DFT results

Q: What does r2SCAN give for SrLa4Ag5 [P4/mmm]?
A: The maximum ρλ over the transport axes is 23.6 ×10⁻¹⁶ Ω m².

Task: estimate the r2SCAN result for Sc6SbS4 [Cmcm].
Answer: maximum ρλ over the transport axes 37.6 ×10⁻¹⁶ Ω m²

Q: What does r2SCAN give for Ti4PdZn [P4/mmm]?
A: The maximum ρλ over the transport axes is 21.6 ×10⁻¹⁶ Ω m².

Q: What does r2SCAN give for Fe4Pt5Zn [P4/mmm]?
A: The maximum ρλ over the transport axes is 12.6 ×10⁻¹⁶ Ω m² and the charge-current spin polarization Pj is 43 %.

Q: What does r2SCAN give for HfZr2CoRh2Al3 [Amm2]?
A: The maximum ρλ over the transport axes is 35.5 ×10⁻¹⁶ Ω m².

Q: What does r2SCAN give for Cu5Au5Zn2 [C2/m]?
A: The maximum ρλ over the transport axes is 12.4 ×10⁻¹⁶ Ω m².

Q: What does r2SCAN give for Zr2Mn3Ni [R-3m]?
A: The maximum ρλ over the transport axes is 19.0 ×10⁻¹⁶ Ω m² and the charge-current spin polarization Pj is 30 %.

Q: What does r2SCAN give for Co3CuGa4 [P4/mmm]?
A: The maximum ρλ over the transport axes is 42.4 ×10⁻¹⁶ Ω m².

Task: estimate the r2SCAN result for Ca2PtP2 [C2/m].
Answer: maximum ρλ over the transport axes 225 ×10⁻¹⁶ Ω m²

Q: What does r2SCAN give for Ca2AuGa [Amm2]?
A: The maximum ρλ over the transport axes is 21.4 ×10⁻¹⁶ Ω m².

Q: What does r2SCAN give for La4Pt2Au3 [P-3m1]?
A: The maximum ρλ over the transport axes is 30.5 ×10⁻¹⁶ Ω m².

Q: What does r2SCAN give for Ca2Pt3CuGa4 [P-4m2]?
A: The maximum ρλ over the transport axes is 25.3 ×10⁻¹⁶ Ω m².

Task: estimate the r2SCAN result for Zr2Se2S [C2/m].
Answer: maximum ρλ over the transport axes 25.1 ×10⁻¹⁶ Ω m²

Task: estimate the r2SCAN result for BaSrRuO4 [I4mm].
Answer: maximum ρλ over the transport axes 483 ×10⁻¹⁶ Ω m² and charge-current spin polarization Pj -95 %

Task: estimate the r2SCAN result for SrCu2Ga5 [Immm].
Answer: maximum ρλ over the transport axes 18.2 ×10⁻¹⁶ Ω m²

Task: estimate the r2SCAN result for Mg5Ga6 [Cmmm].
Answer: maximum ρλ over the transport axes 44.9 ×10⁻¹⁶ Ω m²

Q: What does r2SCAN give for pentamagnesium digallide [Ibam]?
A: The maximum ρλ over the transport axes is 16.4 ×10⁻¹⁶ Ω m².

Task: estimate the r2SCAN+rVV10 result for NbSeS [P-3m1].
Answer: maximum ρλ over the transport axes 93.9 ×10⁻¹⁶ Ω m² and charge-current spin polarization Pj 26 %

Task: estimate the r2SCAN result for EuMnOsP2 [I-4m2].
Answer: maximum ρλ over the transport axes 41.0 ×10⁻¹⁶ Ω m²

Task: estimate the r2SCAN result for Sr2PdPt [P21/m].
Answer: maximum ρλ over the transport axes 116 ×10⁻¹⁶ Ω m²

Task: estimate the r2SCAN result for Mg4ZnIn5 [P-1].
Answer: maximum ρλ over the transport axes 11.8 ×10⁻¹⁶ Ω m²

Task: estimate the r2SCAN result for Y3Mg3PdSi2 [P-62m].
Answer: maximum ρλ over the transport axes 60.0 ×10⁻¹⁶ Ω m²

Q: What does r2SCAN give for ZrTaN [P4/nmm]?
A: The maximum ρλ over the transport axes is 15.0 ×10⁻¹⁶ Ω m².

Q: What does r2SCAN give for Mg2Ag5Zn2 [P-6m2]?
A: The maximum ρλ over the transport axes is 12.1 ×10⁻¹⁶ Ω m².